Within revPBE, half-Heusler MnNiSb (space group F-43m) is found to have a formation energy of -0.22 eV per atom.